Calculated properties

Task: estimate the LDA result for Co3Pt in Pm-3m.
Answer: magnetic moment 5.34 μB per formula unit

Q: What does r2SCAN+rVV10 give for rhombohedral Ta9Te4 in R-3m?
A: The magnetic moment is 0.00 μB per formula unit.

Task: estimate the MGGAC result for tetragonal Hf3FeRh2 in P4/mmm.
Answer: magnetic moment 0.64 μB per formula unit

Q: What does HSE06 give for tetragonal dimanganese phosphide in P4/nmm (remark: not the ground state)?
A: The magnetic moment is 8.82 μB per formula unit.

Q: What does r²SCAN give for orthorhombic Ag2FeCrF7 in Imma (remark: another spin order may be lower)?
A: The magnetic moment is 7.05 μB per formula unit.

Task: estimate the r²SCAN result for TaZn3 in Pm-3m.
Answer: magnetic moment 0.00 μB per formula unit

Q: What does r²SCAN give for tetragonal NpCoC in P4_2/mmc?
A: The magnetic moment is 0.00 μB per formula unit.

Task: estimate the r2SCAN+rVV10 result for orthorhombic KCaP in Pnma.
Answer: magnetic moment 0.00 μB per formula unit

Q: What does r²SCAN give for tetragonal Co3Ni4 in I4/mmm?
A: The magnetic moment is 8.30 μB per formula unit.

Q: What does SCAN give for B2 iron rhodium?
A: The magnetic moment is 4.39 μB per formula unit.

Q: What does GGA-PBEsol give for cubic BaZrO3 in Pm-3m?
A: The magnetic moment is 0.00 μB per formula unit.

Task: estimate the HSE06 result for Si3C4 in P42/mnm.
Answer: magnetic moment 0.00 μB per formula unit

Task: estimate the r²SCAN result for palmierite-type lead orthovanadate.
Answer: magnetic moment 0.00 μB per formula unit

Q: What does r²SCAN give for hexagonal LiThTeF3 in P-6m2?
A: The magnetic moment is 0.00 μB per formula unit.

Task: estimate the r2SCAN+rVV10 result for Zr5Sn3Si in P63/mcm.
Answer: magnetic moment 0.00 μB per formula unit

Task: estimate the B3LYP result for Cu16ScAl15Se24S8 in P1.
Answer: magnetic moment 0.00 μB per formula unit

Task: estimate the GGA-PBE result for Pt3Sn in I4/mmm.
Answer: magnetic moment 0.00 μB per formula unit

Q: What does r²SCAN give for orthorhombic Sr4Ag3In in Pmm2?
A: The magnetic moment is 0.00 μB per formula unit.

Q: What does r2SCAN+U give for monoclinic K4ScCr2F12 in Cm?
A: The magnetic moment is 0.00 μB per formula unit.

Q: What does r²SCAN give for La2MnAlO6 in P4/mmm (remark: doubtful; other calculations of this phase find no net moment)?
A: The magnetic moment is 3.99 μB per formula unit.

Task: estimate the r2SCAN+D4 result for orthorhombic (NS2F2)(BF4) in Imm2.
Answer: magnetic moment 0.00 μB per formula unit

Q: What does r²SCAN give for MnTiNbAu in P4mm (remark: another spin order may be lower)?
A: The magnetic moment is 2.78 μB per formula unit.

Task: estimate the r²SCAN result for cubic Rh2MnAl in Fm-3m.
Answer: magnetic moment 0.00 μB per formula unit

Task: estimate the r²SCAN result for LaAl5 in P6/mmm.
Answer: magnetic moment 0.00 μB per formula unit